Calculated properties

bilayer with antimonene on top of MoS2 / r2SCAN+rVV10 with HSE06 band edges (remark: this method failed a lab check: barrier for holes) / barrier height for holes going from the bottom layer to the top layer -1.299 eV
PtSeS on In2Se3-tet / r2SCAN+rVV10 with HSE06 band edges (remark: this method failed a lab check: barrier for holes) / barrier height for holes going from the bottom layer to the top layer 1.165 eV
bilayer with GaS on top of In2Se3-tet / r2SCAN+rVV10 with HSE06 band edges (remark: this method failed a lab check: barrier for holes) / barrier height for holes going from the bottom layer to the top layer 1.34 eV
bilayer with CdBr2 on top of MoTe2 / r2SCAN+rVV10 with HSE06 band edges (remark: this method failed a lab check: barrier for holes) / barrier height for holes going from the bottom layer to the top layer 2.83 eV
bilayer with MoO3 on top of WSeS / r2SCAN+rVV10 with HSE06 band edges (remark: unreliable, as it has next to no gap; this method failed a lab check: barrier for holes) / barrier height for holes going from the bottom layer to the top layer 2.90 eV
bilayer with TeO2 on top of HfS2 / r2SCAN+rVV10 with HSE06 band edges (remark: this method failed a lab check: barrier for holes) / barrier height for holes going from the bottom layer to the top layer -0.251 eV
MoTeS on Mo0.75W0.25S2 / r2SCAN+rVV10 with HSE06 band edges (remark: this method failed a lab check: barrier for holes) / barrier height for holes going from the bottom layer to the top layer 0.048 eV
bilayer with GaS on top of GeSe / r2SCAN+rVV10 with HSE06 band edges (remark: this method failed a lab check: barrier for holes) / barrier height for holes going from the bottom layer to the top layer 1.822 eV
bilayer with MoS2 on top of Mo0.75W0.25Se2 / r2SCAN+rVV10 with HSE06 band edges (remark: this method failed a lab check: barrier for holes) / barrier height for holes going from the bottom layer to the top layer 0.705 eV
bilayer with MoSeTe on top of MoTe2 / r2SCAN+rVV10 with HSE06 band edges (remark: this method failed a lab check: barrier for holes) / barrier height for holes going from the bottom layer to the top layer -0.0518 eV
bilayer with MoSeS on top of SnSe2 / r2SCAN+rVV10 with HSE06 band edges (remark: this method failed a lab check: barrier for holes) / barrier height for holes going from the bottom layer to the top layer -0.227 eV
bilayer with Bi2Se3 on top of GaS / r2SCAN+rVV10 with HSE06 band edges (remark: this method failed a lab check: barrier for holes) / barrier height for holes going from the bottom layer to the top layer -0.513 eV
bilayer with PdSe2 on top of ZrS2 / r2SCAN+rVV10 with HSE06 band edges (remark: this method failed a lab check: barrier for holes) / barrier height for holes going from the bottom layer to the top layer -0.909 eV
bilayer with PtS2 on top of MoSTe / r2SCAN+rVV10 with HSE06 band edges (remark: this method failed a lab check: barrier for holes) / barrier height for holes going from the bottom layer to the top layer 1.988 eV